* CoIr₅ (Amm2, orthorhombic): r2SCAN meta-GGA second-order elastic constant C11 612 GPa, second-order elastic constant C12 212 GPa, second-order elastic constant C13 232 GPa, second-order elastic constant C22 610 GPa, second-order elastic constant C23 204 GPa, second-order elastic constant C33 557 GPa
* wurtzite zinc(II) sulfide (P6₃mc, hexagonal), (101̄0) slab, outermost layer ZnS, subsurface ZnS, from the bulk band edges: HSE06 hybrid DFT valence band maximum below the vacuum level 6.79 eV; vs lab value: ZnS (phase not stated): surface ionisation energy = 7.5 eV
* Hf₂MnAl (P4/mmm, tetragonal): r2SCAN meta-GGA Hf–Mn nearest-neighbor distance 2.73 Å, Hf–Al nearest-neighbor distance 2.89 Å
* Ca4NiO6 (R-3c), at 300 K: r²SCAN+U κL along a 4.8 W/(m K), lattice thermal conductivity along [010] 4.8 W/(m K), lattice thermal conductivity along the c axis 6.2 W/(m K)
* non-crystalline La₂O₃–ZrO₂ (65.3 mol% La₂O₃, 34.7 mol% ZrO₂): r²SCAN+rVV10 (remark: a learned potential made the glass) 300 K min. thermal conductivity (Cahill-Pohl) 0.72 W/(m K), high-T Cahill-Watson-Pohl minimum thermal conductivity 0.78 W/(m K), longitudinal acoustic velocity 4.53 km/s, transverse sound velocity 2.28 km/s
* ordered Ba₁.₅Ca₀.₅PCl (Cm, monoclinic): r²SCAN+rVV10 distance to the convex hull 31 meV/atom, energy of cohesion 4.29 eV per atom, ρ 3.75 g cm⁻³
* TeS2O8 (C2/m): r²SCAN+rVV10 shifted to the HSE06 gap lowest photon energy with direct absorption coefficient α_dir ≥ 1 μm⁻¹ 3.22 eV, theoretical absorption onset relative to the band gap 0.12 eV, lowest photon energy with direct absorption coefficient α_dir ≥ 10 μm⁻¹ 3.98 eV, direct contribution to the absorption coefficient at 589 nm 0.00 per μm, ideal PCE at 0.5 μm absorber thickness (direct transitions only) 2.6 %
* Ag₂HgSiS₂Se₂ (Fmm2, orthorhombic): PET-OMat-S (machine-learned potential) wavenumber of the lowest-lying optical phonon at the Brillouin zone centre (negative if imaginary) 18.43 cm⁻¹
* DySnGe (Cmcm, orthorhombic): r2SCAN meta-GGA (remark: without LO-TO splitting) highest-frequency Γ mode without LO–TO splitting 202 cm⁻¹
* BiMg₂O₂(PO₄) (Pnma, orthorhombic), temp. 600 K: r2SCAN meta-GGA lattice thermal conductivity κL 2.2 W/(m K), isotopically pure lattice thermal conductivity 2.2 W/(m K), κL at 100 nm grain size 1.9 W/(m K), thermal diffusivity of the lattice 0.72 mm²/s, isochoric volumetric heat capacity 3.01 MJ/(m³ K), heat-capacity-weighted relative anharmonic linewidth (% of phonon frequency) 5.9
* BaPtIrO6 (P312): r2SCAN meta-GGA upper limit of the phonon spectrum 682 cm⁻¹, average phonon wavenumber 355 cm⁻¹, Debye temperature from the mean lattice vibrational frequency 681 K, largest phonon band gap 152 cm⁻¹, E_ZPE 66.0 meV/atom, specific heat at constant volume at 298 K 0.274 J/g·K
* Y6PtSe2S3 (C2/m): r2SCAN meta-GGA second-order elastic constant C44 74.9 GPa, second-order elastic constant C55 37.2 GPa, second-order elastic constant C66 38.1 GPa, second-order elastic constant C15 14.9 GPa, second-order elastic constant C25 -13.4 GPa, second-order elastic constant C35 -7.1 GPa
* PdBe₄Al (F4̄3m, cubic): r2SCAN meta-GGA average volume per atom 9.9 A^3/atom
* Mg3Rh2Si (Fd-3m): r2SCAN meta-GGA Drude plasma energy ħΩ_p 2.55 eV, square root of the mean-square Fermi velocity 3.14 ×10⁵ m/s, resistivity–mean free path product (ρλ) 26.3 ×10⁻¹⁶ Ω m²
* BaZrV₂O₈ (P3̄m1, trigonal): r2SCAN meta-GGA (remark: without LO-TO splitting) highest-frequency Γ mode without LO–TO splitting 980 cm⁻¹
* Ti₂VO₄ (Fdd2, orthorhombic): HSE06 hybrid DFT theoretical energy band gap 1.46 eV